crystal	functional	remark	result	experiment
BaCu2S2(100) covered by NbRu(111)	r²SCAN+rVV10	this method failed a lab check: work of separation	work of separation 3.41 J/m²	-
K2O(110) covered by GeS(001)	r²SCAN+rVV10	-	work of separation 1.05 J/m²; shortest distance across 1.73 Å; interface dipole 2.14 eV	-
P6/mmm ThNi2(0001) on P42/nmc HfO2(101)	r²SCAN+rVV10	this method failed a lab check: work of separation	work of separation 1.63 J/m²	-
V3Sn(100) covered by In(001)	r²SCAN+rVV10	-	work of separation 2.09 J/m²; shortest distance across 2.72 Å; contact potential 0.256 eV	-
CaS(100) covered by Pt2Si(100)	r²SCAN+rVV10	this method failed a lab check: work of separation	work of separation 1.02 J/m²	-
NiAl(110) on top of ReB2(10−10)	r²SCAN+rVV10	-	work of separation 3.86 J/m²; work of adhesion (at most twice the metal's surface energy) 3.86 J/m²; spacing 1.89 Å	-
InN(11-20) covered by MgO(100)	r²SCAN+rVV10	-	work of separation 0.856 J/m²; shortest distance across 2.25 Å; interface dipole -0.591 eV	-
Zr2Si(001) covered by Na(100)	r²SCAN+rVV10	-	work of separation 1.23 J/m²; shortest distance across 3.26 Å; contact potential -1.41 eV	-
ZnSnAs2(110) covered by SrMg2As2(10-11)	r²SCAN+rVV10	-	work of separation 0.556 J/m²; shortest distance across 2.56 Å; interface dipole -1.50 eV	-
hexagonal CuAlO2(10-10) covered by RuP2(101), lattice match 2	r²SCAN+rVV10	-	work of separation 1.00 J/m²; shortest distance across 1.88 Å; interface dipole 0.582 eV	-
Si(111) covered by Ca3GeO(110), lattice match 3	r²SCAN+rVV10	-	work of separation 3.09 J/m²; shortest distance across 1.68 Å; interface dipole -1.34 eV	-
BaZnO2(0001) covered by MgAl2O4(111)	r²SCAN+rVV10	-	work of separation 2.87 J/m²; shortest distance across 1.72 Å; interface dipole -0.59 eV	-
cubic ZnS(110) covered by Sb(0001)	r²SCAN+rVV10	this method failed a lab check: work of separation	work of separation 0.315 J/m²	-
Mo5Ge3(110) covered by Li(111), lattice match 4	r²SCAN+rVV10	-	work of separation 2.37 J/m²; shortest distance across 2.42 Å; contact potential -1.93 eV	-
NiSi(111) covered by V3B4(001)	r²SCAN+rVV10	-	work of separation 4.54 J/m²; shortest distance across 2.08 Å; contact potential -0.26 eV	-
SnO2(100) covered by SnS2(0001)	r²SCAN+rVV10	-	work of separation 0.300 J/m²; shortest distance across 3.00 Å; interface dipole -0.379 eV	-
MgF2(101) covered by PbO(100)	r²SCAN+rVV10	-	work of separation 0.28 J/m²; shortest distance across 3.20 Å; interface dipole -0.51 eV	-
NdPdBi(100) covered by Ba2ZnAs2(010)	r²SCAN+rVV10	-	work of separation 1.24 J/m²; shortest distance across 2.79 Å; interface dipole -1.68 eV	-
ZrS2(0001) covered by hexagonal BN(0001)	r²SCAN+rVV10	-	work of separation 0.314 J/m²; shortest distance across 3.29 Å; interface dipole -0.282 eV	-
Au(001) on top of anatase-type TiO2(101)	r²SCAN+rVV10	this method failed a lab check: a work of adhesion's change between two substrates	work of separation 0.56 J/m²; work of adhesion (at most twice the metal's surface energy) 0.56 J/m²; contact angle 127 degrees	Au on TiO2: work of adhesion = 0.54 J/m² ((110) face, solid metal particles, ultrahigh vacuum, GISAXS particle shape)
BaCu2Se2(100) covered by hexagonal MoS2(0001)	r²SCAN+rVV10	-	work of separation 0.55 J/m²; shortest distance across 2.22 Å; interface dipole 0.02 eV	-
MgCN2(01-12) covered by Pt3Te4(0001)	r²SCAN+rVV10	this method failed a lab check: work of separation	work of separation 0.31 J/m²	-
Au(111) covered by Ti2O(0001)	r²SCAN+rVV10	-	work of separation 4.54 J/m²; shortest distance across 2.75 Å; contact potential -0.507 eV	-
P-3m1 Ge2As2Te5(0001) on Cmcm TlI(010)	r²SCAN+rVV10	-	work of separation 0.33 J/m²; shortest distance across 3.65 Å; interface dipole 0.07 eV	-